Calculated properties

Task: estimate the r2SCAN+U result for ZrTiF6 (R-3m).
Answer: electron density of states mass 2.1 m_e, effective density of conduction states at 300 K 7.4e+19 per cm³, distance to the next conduction band of its spin 0.14 eV, hole mass 9.5 m_e, hole density of states mass 15 m_e and effective density of valence states at 300 K 1.5e+21 per cm³

Task: estimate the DFT (r2SCAN) result for AlSr2Si2O6N (201) (P-421m).
Answer: surface ionization energy 5.5 eV